{"compound": "GaAl2CrS6", "space_group": "C2/c", "method": "r2SCAN meta-GGA", "remark": "without LO-TO splitting", "highest-frequency Γ mode without LO–TO splitting [cm⁻¹]": 478}
{"compound": "YAu2In2", "space_group": "Pmmn", "method": "r2SCAN meta-GGA", "shortest Au–In bond length [Å]": 2.81, "shortest Y–Au bond length [Å]": 2.91}
{"compound": "Nb4GeC2Sb", "space_group": "P-6m2", "system": "121Sb Mössbauer spectrum", "method": "r2SCAN meta-GGA", "antimony isomer shift referenced to InSb [mm/s]": 0.58, "Sb Mössbauer quadrupole coupling constant e²qQ [mm/s]": 7.06, "principal component of the electric field gradient at the antimony site [×10²¹ V/m²]": -16.1, "Sb-site field-gradient asymmetry parameter": 0.00}
{"compound": "BaMg2MnTe4", "space_group": "Cmcm", "method": "r2SCAN+rVV10", "me*[100] [mₑ]": 0.50, "electron m* (∥ c) [mₑ]": 1.3, "effective mass of electrons along the crystallographic b axis [mₑ]": 2.2}
{"compound": "Rh2Pd13", "space_group": "P-1", "method": "r2SCAN meta-GGA", "magnetic moment at the Rh site [Bohr magnetons]": 1.42}
{"compound": "SrTiO3", "system": "N migration by the interstitial mechanism, tetragonal, charge -1", "method": "HSE06 hybrid DFT", "remark": "this method missed its lab check", "barrier to long-range migration in 3D [eV]": 1.35}
{"compound": "Sc2FeGeC", "space_group": "P4/mmm", "method": "r2SCAN meta-GGA", "shortest Fe–C bond length [Å]": 1.89, "shortest Sc–C bond length [Å]": 2.26, "shortest Sc–Ge bond length [Å]": 2.95}
{"compound": "Ru4Al3B2", "space_group": "P4/mmm", "system": "holes", "method": "r2SCAN with spin–orbit coupling", "remark": "The undoped crystal's own electrons and holes change the coefficient by 10 μV/K or more up to 10²¹ per cm³ at 300 K, up to 10²¹ at 600 K and up to 10²¹ at 900 K, and the second set's often at heavier doping and lower temperature too. Those values hang on the overlap, and on giving electrons and holes the same relaxation time. r2SCAN can close a real gap. HSE06 gives these bands no gap", "Seebeck coefficient S at T = 600 K and doping concentration 1e+18 cm⁻³ [μV K⁻¹]": 3, "Seebeck coefficient S at T = 600 K and doping concentration 1e+19 cm⁻³ [μV K⁻¹]": 3, "Seebeck coefficient S at T = 600 K and doping concentration 1e+20 cm⁻³ [μV K⁻¹]": 3, "Seebeck coefficient S at T = 600 K and doping concentration 1e+21 cm⁻³ [μV K⁻¹]": 3}
{"compound": "La3HfN4", "space_group": "Cmmm", "method": "r2SCAN meta-GGA", "product of resistivity and electron mean free path along the least favourable axis [×10⁻¹⁶ Ω m²]": 23.7}
{"compound": "inverse perovskite Yb3PbO", "method": "r2SCAN meta-GGA", "density of electronic states at εF [per eV per atom]": 0.29}
{"compound": "La4PrN5", "space_group": "Immm", "method": "r2SCAN meta-GGA", "me*[100] [mₑ]": 0.22, "effective mass of electrons along the crystallographic b axis [mₑ]": 0.22, "electron m* (∥ c) [mₑ]": 0.23}
{"compound": "CaNi3RhC", "space_group": "P6/mmm", "method": "r2SCAN meta-GGA", "principal component of the electric field gradient at the carbon site [×10²¹ V/m²]": -0.26, "C-site field-gradient asymmetry parameter": 0.00}
{"compound": "ScZr2InN", "space_group": "P4/mmm", "method": "r2SCAN meta-GGA", "average volume per atom [Å³ per atom]": 18}
{"compound": "LaIrSi2", "space_group": "R-3m", "method": "r2SCAN meta-GGA", "average partial charge on lanthanum by Bader partitioning [e]": 1.50, "average partial charge on iridium by Bader partitioning [e]": -2.02, "average partial charge on silicon by Bader partitioning [e]": 0.26}
{"compound": "Y3MoO6", "space_group": "R-3", "method": "Boltzmann equation in the hybrid HSE06", "off-diagonal fraction κOD/κL at 300 K from phonon Boltzmann transport at the HSE06 level [%]": 3.00, "mode-averaged relative phonon linewidth ⟨Γ/ω⟩ (HSE06 + BTE, 300 K) [%]": 1.20}
{"compound": "C11H8O3", "space_group": "C2/c", "method": "r2SCAN+rVV10", "ΔHf [eV/atom]": -0.1}
{"compound": "Cu2Ga2SeTe3", "space_group": "C2", "system": "-2.4% biaxial strain in the (001) plane", "method": "r2SCAN+SOC", "E_strained − E_unstrained [meV/atom]": 9.247, "mean in-plane stress (negative in compression) [GPa]": -2.422}
{"compound": "hexagonal CuS(0001) on an orthorhombic Ca3VN3(010) substrate", "method": "r2SCAN+rVV10", "remark": "this method failed a lab check: work of separation", "work of separation [J/m²]": 1.45}
{"compound": "CuCo4GaS8", "space_group": "F-43m", "method": "r2SCAN meta-GGA", "Froehlich coupling parameter of the electron polaron": 0.063, "polaron binding energy E_pol (electron) [meV]": 2.2, "e⁻ polaron eff. mass [mₑ]": 0.94, "hole–LO-phonon Fröhlich coupling αh": 0.157, "E_bind of the hole polaron [meV]": 5.5}
{"compound": "MgGa2Te4", "space_group": "I-42m", "method": "r2SCAN with spin–orbit coupling", "r²SCAN bandgap including SOC [eV]": 0.74}
{"compound": "GeO2 (germanium(IV) oxide)", "space_group": "Fd-3m", "system": "(110) facet", "method": "r2SCAN meta-GGA", "E_vac − E_VBM [eV]": 7.8}
{"compound": "RbFeTeO6", "space_group": "P312", "method": "r2SCAN+U", "abs(m_spin) on Fe (SOC) [Bohr magnetons]": 2.76, "total spin magnetic moment with spin-orbit coupling [μB per formula unit]": 3.00}
{"compound": "C5H4N2Se2", "space_group": "P21/m", "method": "DFT-LDA", "remark": "doubtful: it includes the strain energy of another functional's geometry", "ΔHf [eV/atom]": 0.1}
{"compound": "NaSbI4", "space_group": "P2/c", "method": "HSE06 hybrid DFT", "calculated lowest direct bandgap [eV]": 2.69}
{"compound": "RbLiPr2S4", "space_group": "Cmcm", "method": "r2SCAN+rVV10", "ΔHf [eV/atom]": -2.1}
{"compound": "rhombohedral SrSn2As2(0001) on a hexagonal Ba4Ta2O9(0001) substrate", "method": "r2SCAN+rVV10", "remark": "this method failed a lab check: work of separation", "work of separation [J/m²]": 0.20}
{"compound": "Sr2MgFeO6", "space_group": "Fm-3m", "method": "r2SCAN+U", "principal component of the electric field gradient at the strontium site [×10²¹ V/m²]": 0.00, "principal component of the electric field gradient at the magnesium site [×10²¹ V/m²]": 0.00, "principal component of the electric field gradient at the iron site [×10²¹ V/m²]": 0.00, "principal component of the electric field gradient at the oxygen site [×10²¹ V/m²]": 7.21, "O-site field-gradient asymmetry parameter": 0.00, "O NQCC (absolute value) [MHz]": 4.47}
{"compound": "SrNiSeO6", "space_group": "P312", "system": "on the lattice of SrNiTeO6", "method": "r2SCAN meta-GGA", "incompressibility [GPa]": 84}
{"compound": "TiTaRhPt", "space_group": "I-4m2", "method": "r2SCAN meta-GGA", "interband part of Im ε(ω) at a photon energy of 0.5 eV": 35, "interband part of Im ε(ω) at a photon energy of 0.75 eV": 46, "interband part of Im ε(ω) at a photon energy of 1 eV": 50, "interband part of Im ε(ω) at a photon energy of 1.25 eV": 42, "interband part of Im ε(ω) at a photon energy of 1.5 eV": 30, "interband part of Im ε(ω) at a photon energy of 2 eV": 19}
{"compound": "Ti22.4Al7.1La6O64.5 glass", "method": "r2SCAN+rVV10", "remark": "a learned potential made the glass; this method failed its lab check; its conductivities tend to be low", "vibrational thermal conductivity at 600 K in the Allen–Feldman model [W/m-K]": 1.26}
{"compound": "alpha-germanium(II) selenide", "system": "-1% (001) biaxial strain", "method": "rVV10", "lowest optical phonon frequency at Γ (imaginary shown as negative) [cm⁻¹]": 27.02}
{"compound": "Mg2SnGeP4", "space_group": "I-4", "method": "PET-OMAD-S (machine-learned potential)", "C44 [GPa]": 37.04, "polycrystalline Poisson's ratio ν (Hill average)": 0.313, "vL (polycrystal) [km/s]": 5.506, "transverse acoustic velocity vT in polycrystalline form [km/s]": 2.874, "ΘD (elastic) [K]": 334.9}